DFT results

film of CdS(10-10) (P6_3mc) on CaMg2As2(10-11) (P-3m1) / r2SCAN+rVV10 with HSE06 band edges / valence-band offset (CdS minus CaMg2As2): -1.07 eV / conduction-band offset (CdS minus CaMg2As2): -0.72 eV
ZnSO4 (P2_12_12_1) / hybrid DFT (HSE06) / calculated energy gap: 6.27 eV